DFT results

Crystal  Space group  Functional  Result
La-Ni-Ga compound LaNiGa  P21/c  r2SCAN  resistivity times mean free path along worst axis 40.6 ×10⁻¹⁶ Ω m²
NdPtSi (neodymium platinum silicide)  I41md  r2SCAN  resistivity times mean free path along worst axis 20.3 ×10⁻¹⁶ Ω m²
Zr3NiAl3Ge2 (zirconium nickel aluminum germanide)  P-62m  r2SCAN  resistivity times mean free path along worst axis 53.3 ×10⁻¹⁶ Ω m²
Hf2RuSi2 (hafnium ruthenium silicide)  Immm  r2SCAN  resistivity times mean free path along worst axis 29.2 ×10⁻¹⁶ Ω m²
Mg-Pd compound Mg2Pd5  C2/c  r2SCAN  resistivity times mean free path along worst axis 20.0 ×10⁻¹⁶ Ω m²
Sc-Ir-Al compound Sc11Ir4Al9  Cmmm  r2SCAN  resistivity times mean free path along worst axis 47.6 ×10⁻¹⁶ Ω m²
La-Mg-Ir compound LaMg4Ir2  P42/mnm  r2SCAN  resistivity times mean free path along worst axis 26.4 ×10⁻¹⁶ Ω m²
Pd-Cu-Au compound Pd4Cu5Au  P4/mmm  r2SCAN  resistivity times mean free path along worst axis 13.8 ×10⁻¹⁶ Ω m²
Mg-Ag-Al compound Mg17AgAl11  Cm  r2SCAN  resistivity times mean free path along worst axis 21.2 ×10⁻¹⁶ Ω m²
Rh-Pt-Zn compound Rh5Pt6Zn  Immm  r2SCAN  resistivity times mean free path along worst axis 11.3 ×10⁻¹⁶ Ω m²; spin polarisation of current 14 %
Sc-Rh-Ir-Ga compound Sc2RhIrGa4  Amm2  r2SCAN  resistivity times mean free path along worst axis 14.2 ×10⁻¹⁶ Ω m²
La2FeAuC (lanthanum iron gold carbide)  P4/mmm  r2SCAN  resistivity times mean free path along worst axis 29.1 ×10⁻¹⁶ Ω m²